Calculated properties

| Crystal | Symmetry | Theory | Result |
|---|---|---|---|
| GaAl₃BP₅ | #160 | r²SCAN | unit-cell volume (hexagonal axes, Z = 3) 563.0 Å³ |
| Ba₄P₂FBr | #10 | PBEsol | unit cell volume (8 atoms) 261.8 Å³; volume per atom 32.72 Å³ |
| BaAg2Sn2 | Fmmm | HSE06 | unit cell volume 543.7 Å³; number of formula units Z 4 |
| Ni₇Cu₂ | #162 | MEAM (force field) | volume of the conventional unit cell 99.92 Å³; number of atoms in the cell 9 |
| FeCoAs | #129 | r²SCAN | volume of the conventional unit cell 81.36 Å³; number of formula units Z 2; volume per atom 13.56 Å³ |
| CsSrCo₂Br₈ | #2 | r²SCAN+U+rVV10 | cell volume 404.2 Å³; number of atoms in the cell 12 |
| Gd₂CN₂O₂ | #164 | PBEsol | unit-cell volume 99.71 Å³; number of atoms in the cell 7 |
| MoSi₂ | #180 | r²SCAN | volume of the conventional unit cell 360.2 Å³; number of formula units Z 9 |
| SnCuGe | #216 | AM05 | unit cell volume (12 atoms) 233.7 Å³ |
| BaMo₂O₄ | #63 | r²SCAN | cell volume V 349.7 Å³; number of atoms in the cell 28 |
| Fr3CmSb2O6 | P-3m1 | r²SCAN | volume of the unit cell 286.8 Å³; number of atoms in the cell 12 |
| YVO4 | I41/amd | PBEsol | cell volume V 315.6 Å³; number of atoms in the cell 24 |
| MgAl₄SiAs₆ | #122 | r²SCAN | unit cell volume 1103 Å³; number of atoms in the cell 48; volume per atom 22.98 Å³ |
| La2MgFeO6 | P21/c | PBE | unit cell volume 236.6 Å³; number of formula units Z 2 |
| Cu₂Au₂In₅Sn₃ | #42 | MACE-MPA-0 (machine-learned potential) | volume of the conventional unit cell (48 atoms) 1146 Å³ |
| Mg₄CuIn₃ | #123 | r²SCAN | volume of the unit cell (8 atoms) 166.3 Å³; volume per atom 20.79 Å³ |
| Co(VO)2(PO4)2·4H2O | P-1 | r²SCAN+U | unit cell volume (27 atoms) 261.1 Å³; volume per atom 9.670 Å³ |
| RbNa₉Pt₁₄Cu₅Au | #12 | r²SCAN | unit cell volume (Z = 4) 2083 Å³ |
| Rh₂TiSn | #139 | vdW-DF2 | volume of the conventional unit cell 136.6 Å³; number of atoms in the cell 8; volume per atom 17.08 Å³ |
| Mg₂Mo₂C | #164 | r²SCAN | unit cell volume 79.40 Å³; number of formula units Z 1 |
| MoPtPd | #44 | EAM (force field) | volume of the unit cell 92.82 Å³; number of atoms in the cell 6 |
| ZnSnSb₂ | #122 | HSE06+D3 | unit cell volume 481.9 Å³; number of atoms in the cell 16 |
| Fr2Li3Br5 | C2/m | PET-MAD-S 1.6+D3(BJ) (machine-learned potential) | unit cell volume 628.1 Å³; number of atoms in the cell 20; volume per atom 31.41 Å³ |
| Ca₅Ir₃O₁₂ | #189 | r²SCAN | cell volume V 244.8 Å³; number of atoms in the cell 20 |